At the r2SCAN+rVV10 level, the (1 1 0) Sr$_3$Al$_2$As$_4$ surface (C2/c, #15) (Sr-terminated, with As beneath) shows a theoretical gap at face of 1.48 eV.

At the r2SCAN+U level, K$_2$Cu$_3$FeF$_{12}$ (P1, #1) shows a site moments (Fe) of 4.02 μB.

According to r²SCAN, La$_2$MgIr$_2$Al (Ibam, #72) has a states at Fermi level with spin-orbit coupling of 0.67 per eV per atom and a cohesive energy with spin-orbit coupling of 5.02 eV/atom.

According to r²SCAN, NiPd4Se8 (R-3m) has a plasma frequency of 1.79 eV, a rms Fermi velocity of 3.35 ×10⁵ m/s, a resistivity times mean free path of 58.8 ×10⁻¹⁶ Ω m², a lowest plasma frequency of 1.63 eV, a highest plasma frequency of 1.86 eV and a resistivity times mean free path along best axis of 56.0 ×10⁻¹⁶ Ω m².

According to RPA+ on HSE06's orbitals, diffusion of Si-site Sn via Si vacancies in 4H-SiC (doubly negative, unpaired electrons: 2) (remark: The program warned of gap_may_close and lost_moment; this method missed its lab check) has a migration barrier (within the (0 0 1) plane) of 2.93 eV.

According to r2SCAN+rVV10, the (0 0 1) orthorhombic CuGeO$_3$ surface (Pmma, #51) (O-terminated, with Ge and 2 O beneath) has an outer atoms move out from slab middle (O) of -0.04 Å.

At the HSE level, O$_\text{i}$ in non-crystalline O$_{0.6}$Sr$_{0.2}$Ti$_{0.2}$ (remark: this method missed its lab check; a learned potential made the glass; only 2 of 6 sites gave a value) shows a standard deviation over sites of the vertical level above valence band (charge -1 to 0) of 0.17 eV.

At the r2SCAN+rVV10 level, the (1 0 1) BaMnSb$_2$ surface (I4/mmm, #139) (terminated by half a layer of Sb, with Sb and Mn beneath) shows a work function of 4.0 eV.

At the r2SCAN and HSE06 level, La5Gd3O12 (P1) (remark: signs depend on the cell's orientation) shows a piezoelectric stress coefficient (e11) of -0.12 C/m², a piezoelectric stress coefficient (e12) of -0.04 C/m², a piezoelectric stress coefficient (e13) of -0.06 C/m², a piezoelectric stress coefficient (e14) of 0.00 C/m², a piezoelectric stress coefficient (e15) of 0.00 C/m² and a piezoelectric stress coefficient (e16) of -0.01 C/m².

At the r2SCAN shifted to the HSE06 gap level, HfFeRuSi (F-43m) shows a direct absorption at 589 nm of 12 per μm and an efficiency of an ideal solar cell 0.5 μm thick by direct absorption of 29.5 %.

At the r²SCAN level, AgAu$_3$Al$_4$O$_8$ (R$\bar{3}$m, #166) shows a hole mass (harmonic mean over directions) of 0.413 m_e, a shear modulus (Hill average) of 76.64 GPa, a Young's modulus (Hill average) of 202.5 GPa, an elastic constant C11 of 325.5 GPa and an elastic constant C12 of 99.33 GPa.

According to r2SCAN+rVV10, Ba2P7I (P21/m) has an electron density of states mass of 1.6 m_e, an effective density of conduction states at 300 K of 5.1e+19 per cm³, a distance to the next conduction band of 0.00 eV, a hole mass of 0.80 m_e, a hole density of states mass of 2.3 m_e and an effective density of valence states at 300 K of 8.9e+19 per cm³.